Crystal; Symmetry; Functional; Plasma frequency [eV]; Fermi-surface rms average of vF [×10⁵ m/s]; ρ0λ product [×10⁻¹⁶ Ω m²]; Smallest principal plasma frequency [eV]; Highest plasma frequency ωp in any direction [eV]; Resistivity × MFP along the best axis [×10⁻¹⁶ Ω m²]
Ca2LaAu6; P6/mmm, hexagonal; r2SCAN; 4.40; 5.86; 16.4; 3.93; 4.61; 14.9
Sc4MgAgIn2; R-3m; r2SCAN; 2.44; 2.46; 22.0; 2.41; 2.48; 21.6
MoFe2Ni; P4/mmm, tetragonal; r2SCAN; 4.69; 4.10; 10.3; 4.63; 4.73; 9.99
Pd2Au3Sn2; C2/m; r2SCAN; 5.88; 9.72; 14.4; 5.26; 6.40; 12.1
Pt2MnAl; P4/mmm; r2SCAN; 3.77; 6.36; 23.8; 3.42; 3.93; 22.5
Sr2Au6ZnSn; C2/m, monoclinic; r2SCAN; 3.98; 6.96; 23.2; 2.94; 4.89; 16.6
La6TeSe2S3; C2/m; r2SCAN+rVV10; 3.07; 4.86; 27.4; 2.00; 3.50; 21.1
ordered Mg0.2Zn0.8Pt; P4/mmm, tetragonal; r2SCAN; 6.81; 11.2; 12.7; 6.67; 6.87; 12.3
Mg3RhIr2In3; P-62m; r2SCAN; 5.26; 7.12; 13.3; 3.82; 5.85; 11.3
Hf3PtAu2Zn3; P-62m, hexagonal; r2SCAN; 3.42; 3.74; 17.0; 1.79; 5.35; 7.23
Zr2NiSb; P21/m; r2SCAN; 2.76; 2.84; 19.6; 1.77; 3.71; 11.2
BaCa5Mg6; Cmmm; r2SCAN; 3.69; 4.52; 18.0; 3.30; 4.05; 14.9
CaPd4Sb2; P4_2/mnm, tetragonal; r2SCAN; 3.42; 4.08; 19.5; 2.93; 4.24; 13.7
BaLaPd2In4; Amm2, orthorhombic; r2SCAN; 3.31; 4.33; 20.9; 3.08; 3.53; 17.9
Ta3W2Mo3; Pmmm; r2SCAN; 7.18; 8.45; 8.61; 6.95; 7.40; 8.12
CaSc4Zn5; P4/mmm, tetragonal; r2SCAN; 3.88; 3.99; 14.0; 2.68; 4.36; 11.5